Calculated properties

Mn3Cu2O8 [C2/m] by HSE => net magnetisation 7.00 μB per formula unit
Co7InO12 [Im-3] by PBE+U (remark: another spin order may be lower) => net magnetisation 2.0 μB per formula unit
Mn3Ge [P63/mmc] by LDA => net magnetisation 3.80 μB per formula unit
SnMn4Sr4Ge3 [I4mm] by GGA-PBEsol (remark: not the ground state) => net magnetisation 13.84 μB per formula unit
CuF2 [P42/mnm] by r²SCAN (remark: not the ground state) => net magnetisation 0.00 μB per formula unit
Al2Zn5S8 [I-4m2] by r²SCAN => net magnetisation 0.00 μB per formula unit
Ni4PdFe [C2/m] by r²SCAN => net magnetisation 6.31 μB per formula unit
Gd2Cu2Sn [Cmmm] by r²SCAN (remark: the magnetic order is undecided) => net magnetisation 0.00 μB per formula unit
VCrMnO6 [Pc] by r2SCAN+U => net magnetisation 0.00 μB per formula unit
GdPdBi [F-43m] by r2SCAN+rVV10 => net magnetisation 0.00 μB per formula unit
MnBiSe2Br [R-3m] by r2SCAN+rVV10 => net magnetisation 0.00 μB per formula unit
InBiS3 [R3m] by rev-vdW-DF2 => net magnetisation 0.00 μB per formula unit
Cd2CoO3 [Cc] by HSE (remark: not the ground state) => net magnetisation 3.0 μB per formula unit
PdCo3 [Pmmn] by LDA (remark: another spin order may be lower) => net magnetisation 5.42 μB per formula unit
Be2Ba3Si2 [R-3m] by rev-vdW-DF2 => net magnetisation 0.00 μB per formula unit
Pd2La2Se [P-3m1] by r²SCAN => net magnetisation 0.00 μB per formula unit